DFT results

r2SCAN predicts that Nb3Co2Si (Fd-3m) has a conventional cell volume (96 atoms) of 1383 Å³.

PBEsol gives HfO8V2Zr (P422) a conventional cell volume of 122.5 Å³, a number of formula units Z of 1 and a volume per atom of 10.21 Å³.

r²SCAN+rVV10 gives Ca(OH)2 (Pmn21) a conventional cell volume of 102.4 Å³, a number of formula units Z of 2 and a volume per atom of 10.24 Å³.

TPSS predicts that gamma-MoC (P-6m2) has a conventional cell volume of 20.81 Å³, a number of formula units Z of 1 and a volume per atom of 10.41 Å³.

GFN1-xTB (tight binding) gives AlGa2InP4 (Pm) a conventional cell volume of 366.7 Å³, a number of atoms in the cell of 16 and a volume per atom of 22.92 Å³.

PET-OMAD-S (machine-learned potential) gives Ag2BeSeSnTe3 (P1) a conventional cell volume (8 atoms) of 223.6 Å³.

PBEsol predicts that zirconium(IV) sulfide (P2_1/c) has a conventional cell volume (Z = 4) of 238.4 Å³ and a volume per atom of 19.86 Å³.

r2SCAN predicts that K2NaO4P (Pnma) has a conventional cell volume (32 atoms) of 482.9 Å³.